First-principles data

Calculations on CuAl₅Se₈ (C2) with r2SCAN meta-GGA yield a Frohlich mass (hole) of 1.9 m_e and a Frohlich mass (electron) of 0.27 m_e. Calculations on MgZn7Se8 (F-43m) with r2SCAN meta-GGA yield a Frohlich mass (hole) of 0.70 m_e and a Frohlich mass (electron) of 0.13 m_e.